Computed values

HSE06 hybrid DFT gives Cr₄Al in I4/m a conventional cell volume of 116.3 Å³ and a number of formula units Z of 2.